Calculations on LiTaSiO5 [C2/c] with r2SCAN yield an electric field gradient Vzz at Li of -0.176 ×10²¹ V/m², an EFG asymmetry parameter η at the Li site of 0.74, a magnitude of CQ(Li) of 0.170 MHz, a Li NQR frequency ν_NQR (highest line) of 0.093 MHz, an electric field gradient Vzz at Ta of -12.2 ×10²¹ V/m² and an EFG asymmetry parameter η at the Ta site of 0.64.

With HSE12s, we obtain for V3Sb [Pm-3n] (on the lattice of V3Ge) a calculated energy band gap of 0.00 eV. As measured, unstrained V3Sb (A15, Pm-3n) has a band gap of 0 eV (a metal, no gap).

Calculations on inverse spinel magnesium indium sulfide [Imma] with HSE06 yield a formation energy of -0.96 eV per atom.

With SevenNet-l3i5 (machine-learned potential), we obtain for Rh2Co3Ni [C2/m] a softest optical mode frequency at q = 0 (negative if unstable) of 97.46 cm-1.

With r2SCAN, we obtain for MoAuSe4 [P2/m] a volumetric mass density of 7.203 g/cm3, an avg. NN distance rNN of 2.528 Å, a length of lattice vector a of 5.341 Å, a unit-cell parameter b of 3.531 Å, a c-axis length of 7.444 Å and a β angle of the conventional unit cell of 91.39 degrees.

With r2SCAN, we obtain for Y2Rh4ZnGa3 [P-4m2] a bare plasma frequency ωpl of 3.79 eV, a root-mean-square Fermi velocity of 4.62 ×10⁵ m/s, an electrical resistivity times electron MFP of 16.6 ×10⁻¹⁶ Ω m², a lowest plasma frequency ωp of 3.07 eV, a ħω_p (max) of 4.10 eV and a figure of merit ρλ along the optimal transport axis of 14.1 ×10⁻¹⁶ Ω m².

Calculations on Hf3NiAl3Ge2 [P-62m] with r2SCAN yield a bare plasma frequency ωpl of 2.89 eV, a root-mean-square Fermi velocity of 3.75 ×10⁵ m/s, an electrical resistivity times electron MFP of 24.1 ×10⁻¹⁶ Ω m², a lowest plasma frequency ωp of 1.84 eV, a ħω_p (max) of 3.30 eV and a figure of merit ρλ along the optimal transport axis of 19.0 ×10⁻¹⁶ Ω m².

Calculations on RhCu4Zn [C2/m] with r2SCAN yield an elastic stiffness constant C44 of 86.4 GPa, an elastic stiffness constant C55 of 51.0 GPa, an elastic stiffness constant C66 of 86.5 GPa, an elastic stiffness constant C15 of 36.1 GPa, an elastic stiffness constant C25 of -7.0 GPa and an elastic stiffness constant C35 of -33.5 GPa.